Crystal, Symmetry, Method, Result
Zr4C3, #166, MACE-MPA-0 (machine-learned potential), volume of the conventional unit cell (hexagonal axes) 314.6 Å³; number of formula units Z 3; volume per atom 14.98 Å³
NaHgSe, C2/m, PBEsol, volume of the conventional unit cell (Z = 4) 329.6 Å³; volume per atom 27.46 Å³
nickel orthovanadate, #64, HSE06, unit-cell volume 555.4 Å³; number of formula units Z 4
AlNb3C2, #194, r2SCAN, unit cell volume (Z = 2) 161.3 Å³